DFT results

- trigonal Ge3Te2Se in #164: r2SCAN+rVV10 DOS effective mass md* of the conduction band 0.62 m_0, CB effective density of states at 300 K 1.2e+19 cm⁻³, E_CB2 − E_CB1 0.00 eV, effective mass of holes 0.025 m_0, hole density-of-states effective mass 0.088 m_0, effective DOS Nv (T = 300 K) 6.5e+17 cm⁻³
- rhombohedral LiTl(CO3)2 in #148: r2SCAN shifted to the HSE06 gap ordinary-ray index of refraction at a wavelength of 589 nm 2.02, index of refraction along c at a wavelength of 589 nm 1.73
- orthorhombic AlTaO4 in #60, partner: Ni(111): r²SCAN adhesion work on the Ni(111) surface (r2SCAN meta-GGA) 1.09 J m⁻², adhesion-to-cohesion ratio for contact with nickel (111) at the r²SCAN level 0.25, r2SCAN interface energy with Ni(111) 2.44 J m⁻²
- rhombohedral Bi2GeS4 in #166: HSE06 computed VBM–CBM gap 1.22 eV
- orthorhombic Cu2MgSiSe2S2 in #42, self-trapped hole (STH): r²SCAN (remark: no self-trapped carrier was found) polaron stabilization energy 0.00 eV
- Ni2ScSbO6 in R3: r2SCAN+U elastic tensor component C15 -4.2 GPa
- hexagonal Zn4ScAlO7 in #194: MACE-MPA-0 (machine-learned potential) (remark: without LO-TO splitting) highest-frequency Γ mode without LO–TO splitting 601 cm^-1
- trigonal Ti6Nb2Mo in #164: r²SCAN Vzz(Nb) -4.18 ×10²¹ V/m², EFG asymmetry parameter η at the Nb site 0.00, magnitude of e²qQ/h at the Nb site 32.3 MHz, position of the highest-frequency peak in the niobium NQR spectrum 5.39 MHz, Vzz(Mo) -0.05 ×10²¹ V/m², EFG asymmetry parameter η at the Mo site 0.00
- monoclinic GeTaSi2C3Sn in #8: PET-MAD-S 1.6 (machine-learned potential) (remark: without LO-TO splitting) highest-frequency Γ mode without LO–TO splitting 760 cm^-1
- orthorhombic CaLaZn10 in #47: r²SCAN average Ca Bader charge 1.37 e, average La Bader charge 1.40 e, average Zn Bader charge -0.28 e
- MnAg3Au4 in I4/mmm: r²SCAN worst-axis resistivity scaling figure of merit ρ0 × λ 13.3 ×10⁻¹⁶ Ω m², transport spin polarization Pt 35 %
- monoclinic ZrSnSi in #15: r²SCAN elastic shear modulus 61 GPa, tensile modulus 154 GPa
- ScCo2 in Fd-3m, neutral Co vacancy, 24-atom cell: r²SCAN average outward movement of the atoms coordinating the defect site -0.025 Å, maximum change in position of a host atom 0.029 Å
- monoclinic InGa2N3 in #9: r²SCAN me* at 4° from the (100) plane normal 0.12 m_0, electron effective mass perpendicular to that direction 0.13 m_0
- monoclinic Ti3B2O in #12: LDA (remark: doubtful: it includes the strain energy of another functional's geometry) heat of formation -1.46 eV atom⁻¹
- orthorhombic MgSi2B12 in #62: r2SCAN shifted to the HSE06 gap n(0) 2.79, high-frequency relative permittivity 7.78, 589 nm refractive index 2.94, Δn (long-wavelength limit) 0.016, refractive-index anisotropy at 589 nm 0.026, direct absorption edge (α = 1 μm⁻¹) 3.11 eV